Computed values

According to HSE06 + SOC, CaPtP (calcium platinum phosphide) (space group Pmc2$_1$) has a S$_{undoped}$(300 K) with DOS scattering of 59 μV/K, a S$_{undoped}$(600 K) with DOS scattering of 46 μV/K and a S$_{undoped}$(900 K) with DOS scattering of 29 μV/K.

In the lab, Y (P63/mmc) shows a bulk modulus of 41.2 GPa (298 K). According to rVV10, hcp Y (space group P6$_3$/mmc) has a bulk elastic modulus of 43 GPa.

At the HSE06 + SOC level, conduction-band electrons in AlZn$_2$O$_2$N (space group Cmc2$_1$) shows a Seebeck coefficient S at T = 900 K and doping concentration 1e+18 cm⁻³ of -479 μV/K, a Seebeck coefficient S at T = 900 K and doping concentration 1e+19 cm⁻³ of -284 μV/K and a Seebeck coefficient S at T = 900 K and doping concentration 1e+20 cm⁻³ of -116 μV/K.

According to r2SCAN meta-GGA, clinobarylite (Be$_2$BaSi$_2$O$_7$) has a high-frequency relative permittivity of 2.90, a lowest optical phonon frequency at Γ of 73 cm^-1 and a highest optical phonon frequency for q → 0 including the nonanalytic term of 1096 cm^-1.

At the r2SCAN+rVV10 and HSE06 level, C6H8MnO4S2 (space group P21212) (remark: signs depend on the cell's orientation) shows a piezoelectric constant e$_{14}$ of -0.08 C m⁻², a piezoelectric constant e$_{25}$ of 0.05 C m⁻² and a piezoelectric constant e$_{36}$ of 0.08 C m⁻².

At the r2SCAN meta-GGA level, GeSi (space group P$\bar{6}$m2) shows an effective mass of electrons of 0.38 m0.

According to DFT (PBEsol), MgAg2Te2 (space group P-3m1) (remark: doubtful) has a mean electronic dielectric constant ε$_∞$ of 13.35 and an orientationally averaged refractive index in the long-wavelength limit of 3.653.

At the r2SCAN meta-GGA level, Nb$_2$Zn intermetallic (space group P4$_2$/mnm) shows an average volume per atom of 16.5 Å3/atom.

At the r2SCAN + SOC level, Cs3Cd2Br3Cl4 (space group Immm) shows a valence-band spin-splitting energy of 0.00 meV, a spin-splitting coefficient α$_{VB}$ of 0.00 eV Å, a spin splitting of the conduction band of 0.00 meV and a linear spin-splitting coefficient of the conduction band of 0.00 eV Å.

According to r2SCAN with HSE06 band edges, the silica–Ru$_3$Au interface (remark: a learned potential made the glass; doubtful) has a Schottky barrier to the valence band of 4.69 eV.

At the r2SCAN meta-GGA level, Cu$_3$AlO$_6$ (copper aluminum oxide) (space group Pmmn) shows an E$_{form}$ of -1.23 eV/atom.

At the DFT (PBEsol) level, MoLi$_3$O$_3$F$_3$ (space group R3) (at 6 GPa) shows a static dielectric constant of 8.8.